DFT results

crystal & space group & theory & ΔE$_{hull}$ [meV atom⁻¹] & cohesive energy [eV/atom] & DOS at E$_{F}$ [per eV per atom] & γ$_{bare}$ [mJ/(mol K²)] & mass density [g/cm3] \\
\hline
monoclinic Ca$_{2}$Pd$_{3}$Ga$_{2}$ & C2/m & DFT (r2SCAN) & 69 & 3.90 & 0.41 & 6.72 & 6.55 \\